compound; space group; case; functional; result
GaCu32Li16Ge3Si12; Im-3m, no. 229; wavelength: 633, thickness: 10; GGA-PBEsol; "redness a* 9; yellowness b* -23; chroma C* 25; share of sunlight that a flat surface absorbs 30 %; transmittance of daylight through a film 10 nm thick 58 %; width of the hyperbolic range of photon energy 0.00 eV"
Sc4Ca6Li2O11; R-3m, no. 166; wavelength: 555, thickness: 200; GGA-PBEsol; "redness a* 16; yellowness b* 12; chroma C* 20; share of sunlight that a flat surface absorbs 66 %; transmittance of daylight through a film 200 nm thick 9 %; width of the hyperbolic range of photon energy 0.32 eV"